Computed values

crystal & space group & method & remark & result \\
\hline
orthorhombic Cs$_3$NaSe$_2$ & Ibam, no. 72 & r²SCAN+rVV10 & - & energy above hull 50 meV/atom; cohesive energy 2.76 eV/atom; density 4.04 g/cm³ \\
Mg2Pd5Cu & Pbam & r2SCAN meta-GGA & - & permittivity at 633 nm (ε1) -6.1; permittivity at 633 nm (ε2) 17 \\
orthorhombic CrTa$_2$O$_5$N & Pmn2$_1$, no. 31 & r²SCAN+U & - & distance to the next valence band of its spin 0.01 eV \\
trigonal Cs$_3$Cd$_2$InBr$_8$ & P-3m1, no. 164 & r²SCAN+rVV10 shifted to the HSE06 gap & - & refractive index at long wavelengths 1.87; electronic permittivity 3.49; refractive index at 589 nm 1.97; birefringence at long wavelengths 0.085; birefringence at 589 nm 0.090; Abbe number 9.8 \\
rhombohedral Y$_4$MgZn$_2$Ga & R-3m, no. 166 & r2SCAN meta-GGA & - & reflectance (450 nm) 56 %; reflectance (550 nm) 53 %; reflectance (633 nm) 50 %; reflectance (650 nm) 50 % \\
Sc2Ti2Sn2O & I4/mmm & r2SCAN meta-GGA & - & formation energy -1.3 eV per atom \\
Ag2CuGeSe4 & I-4 & r2SCAN meta-GGA & - & mean interband ε2 from 800 to 2500 nm 6.7 \\
C2/c Ta2O5(100) on Fm-3m Pd(111) & - & r²SCAN+rVV10 & an idealized interface; this method failed its lab check & inverse interface capacitance with frozen ions -1.4 m²/F; added equivalent oxide thickness with frozen ions -0.5 Å \\